Calculated properties

| Formula | Space group | Case | Method | Remark | Result |
|---|---|---|---|---|---|
| Ti4CuAg | P4/mmm | on the lattice of Ti4AuAg | r²SCAN | - | intrinsic resistivity at 300 K 48 μΩ·cm |
| minrecordite CaZn(CO₃)₂ | - | - | r²SCAN | - | mh* (ab plane) 2.1 m_e; mh* (∥ c) 6.4 m_e |
| Cu₂ZnGeTeS₃ | Cm, #8 | - | SevenNet-0 (machine-learned potential) | - | arithmetic mean of the Voigt and Reuss shear moduli 16.29 GPa; polycrystalline Young's modulus (Hill) 44.77 GPa; Γ-point frequency of the computational cell's topmost phonon branch 289.9 1/cm; enthalpy of mixing ΔH_mix from the I-42m end members Cu₂ZnGeTe₄ and Cu₂ZnGeS₄ 37.83 meV atom⁻¹; Hill-averaged Poisson ratio 0.374; speed of sound (longitudinal, polycrystalline) 4.106 km s⁻¹ |
| kyanite-type Al2GeO5 | P-1 | N on O's site, site 2i at 0.25 0.51 0.73 | r²SCAN with HSE06 band edges | further charges may be stable | FWHM at 300 K of the luminescence from hole capture by a centre of charge -1 0.73 eV |
| BaAu4In2 | I4/mcm | - | r²SCAN | - | width of the hyperbolic frequency range 0.00 eV; avg. Im ε_inter for λ from 800 to 2500 nm 22 |
| NaYbMo₂O₈ | I-4, #82 | - | r²SCAN | - | EFG Vzz (Na) -0.36 ×10²¹ V/m²; ηQ(Na) 0.00; size of the Na NMR quadrupolar coupling CQ 0.909 MHz; highest NQR transition frequency for Na 0.455 MHz |
| MnSb4O12 | P1 | - | HSE06 | - | computed electronic band gap Eg with SOC included 2.99 eV |
| Ag5SbS4 | Cmc21 | holes | r²SCAN with spin–orbit coupling | The undoped crystal's own electrons and holes change the coefficient by 10 μV/K or more up to 10¹⁸ per cm³ at 900 K, and the second set's often at heavier doping and lower temperature too. Those values hang on the gap, and on giving electrons and holes the same relaxation time. r2SCAN usually makes a gap too narrow. HSE06 gives these bands a gap of 1.54 eV | S (600 K, doping 1e+18 cm⁻³) 690 μV/K; S (600 K, doping 1e+19 cm⁻³) 492 μV/K; S (600 K, doping 1e+20 cm⁻³) 296 μV/K; S (600 K, doping 1e+21 cm⁻³) 109 μV/K |
| Nb₄Ru | C2/m, #12 | - | r²SCAN | - | E_form -0.1 eV/atom |
| LiAc3Fe2O9 | P-3m1 | - | r²SCAN+U | - | net spin moment 0.5 μB per atom |
| Rb₂HCl | P4/mmm, #123 | - | rVV10 | - | compression modulus 17 GPa |
| GdCu₄Ag | F-43m, #216 | - | r²SCAN | - | average Gd Bader charge 1.51 e; average Cu Bader charge -0.28 e; average Ag Bader charge -0.39 e |